- Tl<sub>3</sub>U<sub>2</sub>VS<sub>6</sub> (C2/m): r2SCAN effective electron mass at 7° to the [101] direction 1.9 m₀, b-axis electron effective mass 2.1 m₀, effective electron mass at 14° to the [10−1] direction 3.7 m₀
- NaSr<sub>3</sub>SbO<sub>6</sub> (R-3c): r2SCAN bulk modulus divided by modulus of rigidity 1.72, longitudinal speed of sound 5.79 km/s, shear sound velocity 3.31 km/s, average speed of sound 3.68 km/s, T<sub>D</sub> 449 K, minimum lattice thermal conductivity κ<sub>min</sub> 1.2 W/(m·K)
- La<sub>5</sub>Mg<sub>4</sub>Al (P4/mmm): r2SCAN 11 component of the elastic stiffness tensor in Voigt notation 48.9 GPa, 12 component of the elastic stiffness tensor in Voigt notation 31.4 GPa, 13 component of the elastic stiffness tensor in Voigt notation 29.2 GPa, 33 component of the elastic stiffness tensor in Voigt notation 47.3 GPa, 44 component of the elastic stiffness tensor in Voigt notation 36.8 GPa, 66 component of the elastic stiffness tensor in Voigt notation 38.2 GPa
- non-crystalline Hf<sub>0.57</sub>La<sub>0.43</sub>O<sub>1.785</sub>: r2SCAN+rVV10 (remark: a learned potential made the glass) average BEC of Hf 4.81 e, average BEC of La 4.22 e, average BEC of O -2.55 e
- C<sub>10</sub>H<sub>24</sub>Cu<sub>2</sub>N<sub>4</sub>O<sub>8</sub> (P-1), at 2 GPa: MVS (remark: not the ground state) total magnetic moment per atom 0.00 μ_B/atom
- Ta<sub>4</sub>Nb<sub>3</sub> (I4/mmm): PET-OMat-S (machine-learned potential) min. optical phonon freq. at Γ (imag. as negative) 32.34 cm-1
- KCr5S8 (C2/m): r2SCAN 11 component of the elastic stiffness tensor in Voigt notation 105 GPa, 12 component of the elastic stiffness tensor in Voigt notation 29.7 GPa, 13 component of the elastic stiffness tensor in Voigt notation 38.0 GPa, 22 component of the elastic stiffness tensor in Voigt notation 153 GPa, 23 component of the elastic stiffness tensor in Voigt notation 34.9 GPa, 33 component of the elastic stiffness tensor in Voigt notation 105 GPa
- CoB2O4 (C2/c), (100) surface, ending in B over 2 O: r2SCAN+U local magnetic moment of the topmost Co atoms 2.59 Bohr magnetons
- ZnVO<sub>3</sub> (Cmcm): r2SCAN+U (remark: without LO-TO splitting) ω<sub>max</sub>(Γ) 981 cm-1
- Pd5Cu3 (P4/mmm): WC electronic density of states near the Fermi level (within about 0.2 eV) 1.147 states/eV per atom
- γ-germanium(IV) nitride, at the r2SCAN geometry: HSE06 calculated energy gap 3.44 eV
- Li<sub>3</sub>Mn<sub>2</sub>FeO<sub>6</sub> (C2/m): r2SCAN+U shifted to the HSE06 gap calculated absorption threshold measured from the band-gap energy 0.40 eV, photon energy hν at the 10 per micron onset of direct absorption 2.89 eV, absorption coefficient at 589 nm from direct transitions 0.063 per μm, ideal solar cell efficiency for a 0.5 μm thick absorber with direct absorption only 11.1 %
- amorphous Sb26Si7Te67: r2SCAN with HSE06's shift (remark: a learned potential made the glass) refractive index at 1550 nm 4.449
- Hf<sub>2</sub>Al (P6<sub>3</sub>/mmc): r2SCAN interband part of Im ε(ω) at a photon energy of 3 eV 16, interband part of Im ε(ω) at a photon energy of 5 eV 9.1
- Li3Y2PuTe6 (C2/m): r2SCAN+rVV10 largest local spin moment inside an integration sphere 4.96 Bohr magnetons
- non-crystalline Ge<sub>14</sub>Se<sub>48</sub>Te<sub>38</sub>: r2SCAN+rVV10 (remark: a learned potential made the glass) harmonic specific heat at 100 K 0.194 kJ/(kg K), harmonic specific heat at 150 K 0.223 kJ/(kg K), harmonic specific heat at 200 K 0.237 kJ/(kg K), harmonic specific heat at 250 K 0.244 kJ/(kg K), harmonic specific heat at room temperature 0.248 kJ/(kg K), harmonic specific heat at 400 K 0.252 kJ/(kg K)
- Ti<sub>5</sub>NbN<sub>6</sub> (P-3m1): r2SCAN electronic density of states near the Fermi level (within about 0.4 eV) 0.426 states/eV per atom
- SmMn<sub>6</sub>Sn<sub>6</sub> (P6/mmm): r2SCAN M<sub>tot</sub> (excl. 4f) 21.20 μB per formula unit, μ₀M (excl. 4f moments) 0.95 T, percent spin polarization at the Fermi level excluding 4f moments -25
- C14H14N4O6 (P-1), -1.5% uniaxial strain along [100]: r2SCAN+D3(BJ) min. optical phonon freq. at Γ (imag. as negative) 46.18 cm-1
- Ba<sub>2</sub>CmWO<sub>6</sub> (C2/m): r2SCAN+U ΔE<sub>f</sub> -3.04 eV atom⁻¹
- RbP7 (Pbcm): r2SCAN+rVV10 E<sub>hull</sub> 0.0 meV per atom, atomisation energy per atom 3.44 eV atom⁻¹, crystal density 2.54 g/cm3
- Mg<sub>4</sub>IrPt<sub>2</sub> (R-3m): r2SCAN product of resistivity and electron mean free path along the least favourable axis 19.4 ×10⁻¹⁶ Ω m²
- FePdAu (C2/m): r2SCAN with spin–orbit coupling μ<sub>orb</sub> of Pd (spins ∥ b) 0.030 Bohr magnetons, μ<sub>orb</sub> of Au (spins ∥ b) 0.025 Bohr magnetons
- Ce<sub>3</sub>In<sub>5</sub> (Cmcm): r2SCAN partial DOS of Ce 5d states at E<sub>F</sub> per eV and Ce atom 0.94, partial DOS of Ce 4f states at E<sub>F</sub> per eV and Ce atom 0.47, partial DOS of In 5s states at E<sub>F</sub> per eV and In atom 0.031, partial DOS of In 5p states at E<sub>F</sub> per eV and In atom 0.36